Simulation summary

## LaPtZn2 (R3m)
PBEsol results
second-order elastic constant C13: 52.26 GPa
second-order elastic constant C33: 114.0 GPa
second-order elastic constant C44: 21.73 GPa
orientationally averaged unscreened plasma frequency: 4.659 eV
basal-plane Drude plasma energy ħω_p: 5.259 eV
intraband plasma energy for polarisation parallel to the c axis: 3.130 eV

## AlZnSiOx glass (Al:Zn:Si = 49:40:11)
r²SCAN results
remark: a learned potential made the glass
static relative permittivity: 9.238

## AlFeSc (No. 74)
r²SCAN results
volume magnetization μ_0M: 0.39 T
spin polarization ratio at the Fermi level: -31 %

## Sc4In3Ge (Pmm2)
r²SCAN results
interband ε_2 at 3 eV: 9.0
interband ε_2 at 5 eV: 13

## NpCs3Br6 (No. 14)
r²SCAN+U results
mean energy of the filled bromine 4p states measured from the valence band edge: -2.28 eV

## PuHg3O2F6 (No. 65)
r²SCAN+rVV10 results
E above hull: 0.0 meV/atom
cohesive energy (E_coh): 3.62 eV/atom
crystal density: 9.04 g/cc
ΔE_f with SOC: -2.217 eV/atom

## Zr3Ni2PtZn3 (P-62m)
r²SCAN results
interband ε_2 at 0.5 eV: 108
interband ε_2 at 0.75 eV: 40
interband ε_2 at 1 eV: 23
interband ε_2 at 1.25 eV: 20
interband ε_2 at 1.5 eV: 14
interband ε_2 at 2 eV: 29

## CaIrPtGe2 (I-4m2)
r²SCAN results
unscreened Drude ħω_p: 4.05 eV
smallest principal value of unscreened ħω_p: 3.71 eV
lowest volume plasmon energy E_p: 15.04 eV
localized surface plasmon resonance quality factor −ε_1/ε_2 at 633 nm: 0.01
percentage of solar radiation absorbed by an opaque slab: 47 %
luminous transmittance of a 10 nm thick film: 31 %

## GaLaSe2 (No. 166)
r²SCAN results
G: 20 GPa
E: 52 GPa

## CdSrPF (No. 129)
r²SCAN results
zz component of the P electric-field-gradient tensor in its principal axis system: 1.03 ×10²¹ V/m²
asymmetry parameter of the electric field gradient at P: 0.00
zz component of the F electric-field-gradient tensor in its principal axis system: -0.191 ×10²¹ V/m²
asymmetry parameter of the electric field gradient at F: 0.00

## Zr3GeO (Cmcm), neutral Zr vacancy, site 8f at 0 0.36 0.05, Zr-rich
r²SCAN results
E_f: 2.34 eV

## ZrHf3O8 (No. 1), Zr interstitial
HSE06 results
remark: further charges may be stable
charge-state transition level (+1/0) referenced to the VBM: 4.13 eV
charge-state transition level (+1/0) under the CBM: 1.65 eV